DFT results

Q: What does AMSET without the carriers' screening of phonons (r²SCAN's bands fitted to HSE06's, with spin-orbit coupling) give for KNa3InGa3BiSb15 in Pm?
A: The n-type Seebeck coefficient S (10¹⁹ cm⁻³, 600 K, AMSET) is -359 μV K⁻¹, the Fröhlich scattering rate for electrons in the pristine material at 600 K is 55.7 per ps, the ratio of POP to total scattering rate for electrons in the pristine crystal at T = 600 K is 78 % and the electrical conductivity σ calculated with AMSET for 10¹⁹ cm⁻³ electron doping at 600 K is 83 S/cm.

Task: estimate the r2SCAN result for the (010) face of GdReB₄ in Pbam (outermost layer B, subsurface B and Gd).
Answer: mean in-plane tensile surface stress 1.0 N/m

Q: What does PBEsol give for LiMoCl₆ in R3̄?
A: The electronic DOS in a window of about ±0.2 eV centered on the Fermi energy is 0.581 states/eV per atom, the degree of spin polarisation around EF is 98.72 %, the G_Hill is 11.41 GPa, the VRH Young's modulus is 28.12 GPa, the c11 is 29.99 GPa and the c12 is 8.30 GPa.

Q: What does r²SCAN+rVV10 give for CsRbBrCl in F-43m?
A: The energy separation between the two highest valence bands is 0.00 eV.

Task: estimate the r2SCAN result for the (100) face of HfRh₃B in Pm3̄m (outermost layer half a plane of HfRh, subsurface Rh₂B).
Answer: mean in-plane tensile surface stress 2.8 N/m

Q: What does MACE-MPA-0 (machine-learned potential) give for V₄Ni₃ in P6/mmm?
A: The c44 is 65.77 GPa, the ν_VRH is 0.290, the speed of sound (longitudinal, polycrystalline) is 6.181 km/s, the transverse sound velocity vt of the polycrystalline aggregate is 3.361 km/s and the Debye temperature from elastic constants is 485.3 K.

Q: What does HSE06 give for Ta₃W₂Ti in P4/mmm?
A: The calculated bandgap energy is 0.0 eV.

Task: estimate the r2SCAN result for BaSr4H10 in R-3m.
Answer: ΔE_hull 39 meV/atom, cohesion energy 2.79 eV/atom and crystallographic density Dx 3.13 g/cc

Task: estimate the r²SCAN with spin–orbit coupling result for Cu2HgSnTe3S in Cm (remark: The undoped crystal's own electrons and holes change the coefficient by 10 μV/K or more up to 10²⁰ per cm³ at 300 K, up to 10²⁰ at 600 K and up to 10²⁰ at 900 K, and the second set's often at heavier doping and lower temperature too. Those values, of which some even have their sign reversed, hang on the overlap, and on giving electrons and holes the same relaxation time. r2SCAN can close a real gap. HSE06 gives these bands a gap of 0.25 eV).
Answer: σ/τ (undoped, best-conducting axis, 300 K) 5.1 ×10¹⁸ per Ω m s, σ/τ (undoped, best-conducting axis, 600 K) 6.9 ×10¹⁸ per Ω m s, σ/τ (undoped, best-conducting axis, 900 K) 10 ×10¹⁸ per Ω m s, second-largest principal value of intrinsic σ/τ at room temperature 4.5 ×10¹⁸ per Ω m s, second-largest principal value of intrinsic σ/τ at 600 K 6.0 ×10¹⁸ per Ω m s and second-largest principal value of intrinsic σ/τ at 900 K 8.5 ×10¹⁸ per Ω m s

Q: What does r2SCAN give for diiron nitride (Fe₂N) in P1̄?
A: The mean net atomic charge of Fe from Bader analysis is 0.76 e and the mean net atomic charge of N from Bader analysis is -1.53 e.

Q: What does r²SCAN+rVV10 give for GeAsTe₃ in P2₁/m?
A: The plasma energy ħω_p is 2.77 eV, the root-mean-square Fermi velocity is 4.95 ×10⁵ m/s, the ρ·λ is 34.2 ×10⁻¹⁶ Ω m², the minimum plasma energy ħω_p is 1.77 eV, the highest plasma frequency ωp in any direction is 3.73 eV and the figure of merit ρλ along the optimal transport axis is 20.0 ×10⁻¹⁶ Ω m².

Task: estimate the r²SCAN+rVV10 result for La₆As₅Te in C2/m.
Answer: shear modulus G 42.3 GPa, Young modulus 106 GPa, Poisson's coefficient ν 0.25, crystallographic density Dx 6.14 g/cc, bulk modulus (K) 70.4 GPa and universal anisotropy index A^U 1.0

Q: What does r²SCAN+rVV10 give for a film of hexagonal BeO(101̄0) on cubic Ge(111), coincidence cell 2?
A: The work per unit area to separate the interface into two free surfaces is 0.542 J m⁻², the d_min (film–substrate) is 2.18 angstrom and the interface dipole barrier is -0.859 eV.

Q: What does r2SCAN give for ScTiPt2Cu2Al2 in P-4m2?
A: The V/N is 15 Å^3/atom.

Task: estimate the r2SCAN result for CaLa3Zn2 in P4/mmm.
Answer: ΔEf -0.2 eV/atom

Task: estimate the r²SCAN+rVV10 result for Mn5GePo3 in P4/nmm.
Answer: crystallographic density Dx 6.94 g/cc, decomposition energy ΔEd (compound minus competing phases) 29 meV/atom and cohesion energy 3.45 eV/atom

Task: estimate the r²SCAN+rVV10 result for Ba₃As₂P in P6̄2m (at 300 K).
Answer: κph 2.6 W/m·K, monoisotopic lattice thermal conductivity 2.6 W/m·K, lattice thermal conductivity including grain-boundary scattering (100 nm grains) 1.8 W/m·K, lattice contribution to the thermal diffusivity 2.2 mm²/s, constant-volume volumetric heat capacity ρc_v 1.15 MJ/(m³ K) and anharmonic phonon line width in % of frequency (heat-capacity-weighted average) 1.9

Task: estimate the HSE06 result for HoErAg₂Se₄ in Cmm2 (remark: 4f levels left out).
Answer: calculated bandgap energy 1.8 eV

Q: What does r2SCAN give for LaNi₂Al in R3̄m?
A: The elastic tensor component C11 is 163 GPa, the elastic tensor component C12 is 60.6 GPa, the elastic tensor component C13 is 56.8 GPa, the elastic tensor component C33 is 123 GPa, the elastic tensor component C44 is 19.3 GPa and the elastic tensor component C14 is -10.2 GPa.

Q: What does r²SCAN+rVV10 give for Y4BiAs2Se in P2/m?
A: The interband ε2 at 3 eV is 9.9 and the interband ε2 at 5 eV is 9.2.

Q: What does r2SCAN give for NiIr₄ in R3̄m?
A: The unscreened Drude plasma energy is 8.25 eV, the lowest of the three principal unscreened plasma energies is 7.48 eV, the plasmonic figure of merit −ε′/ε″ at 633 nm is 0.76, the solar absorptance of an opaque sample is 21 %, the T_lum (film thickness 10 nm) is 11 % and the width of the hyperbolic region is 0.00 eV.

Q: What does r2SCAN give for Nb3Ni2Pt3 in Immm?
A: The density of states at the Fermi level is 0.86 per eV per atom.

Task: estimate the r²SCAN+rVV10 result for PaOI3 in C2/m.
Answer: Vzz(Pa) -28.1 ×10²¹ V/m², asymmetry parameter η of the Pa EFG tensor 0.26, Vzz(O) 0.32 ×10²¹ V/m², asymmetry parameter η of the O EFG tensor 0.99, magnitude of the O quadrupole coupling constant 0.199 MHz and max. NQR freq. (O) 0.053 MHz

Q: What does r²SCAN+rVV10 give for the (010) face of germanium difluoride (GeF₂) in P2₁2₁2₁ (outermost layer half a plane of Ge, subsurface F, F, F, F, 2 Ge and F)?
A: The mean in-plane tensile surface stress is 0.2 N/m.

Q: What does PET-MAD-S 1.6 (machine-learned potential) give for NbWGe2Si2 in C2/m?
A: The V/N is 15 Å^3/atom.

Task: estimate the r²SCAN+rVV10 result for a film of cubic Mo(110) on trigonal MgCl₂(0001).
Answer: d_min (film–substrate) 3.29 angstrom and interface dipole barrier 1.01 eV

Q: What does r²SCAN+rVV10 give for single-layer MoTe₂ supported on ZrSiTe?
A: The work per unit area to rigidly separate the interface is 0.292 J m⁻², the vertical distance between the monolayer and the surface is 3.74 angstrom, the WF of the contact is 4.91 eV and the change in vacuum level upon adsorption of the 2D material is -0.0386 eV.

Task: estimate the r2SCAN result for Sr2CaZn9 in R-3m.
Answer: magnitude of the Ca quadrupole coupling constant 1.56 MHz and max. NQR freq. (Ca) 0.335 MHz

Task: estimate the r²SCAN+U result for Mg₂CrSbO₆ in P2₁/m.
Answer: mean net atomic charge of Mg from Bader analysis 1.77 e, mean net atomic charge of Cr from Bader analysis 1.90 e, mean net atomic charge of Sb from Bader analysis 3.06 e and mean net atomic charge of O from Bader analysis -1.42 e

Task: estimate the r²SCAN+rVV10 result for NbTe₄I in P2₁/c.
Answer: ΔE_hull 0.0 meV/atom, cohesion energy 3.42 eV/atom, crystallographic density Dx 6.05 g/cc and DFT+SOC formation energy -0.373 eV/atom

Q: What does r2SCAN give for a self-localized hole in zinc blende gallium nitride in F4̄3m (remark: no self-trapped carrier was found)?
A: The energy gain upon self-trapping is 0.00 eV.

Q: What does r2SCAN give for BaZnPtTe₃ in Pnma?
A: The ΔEf is -0.9 eV/atom.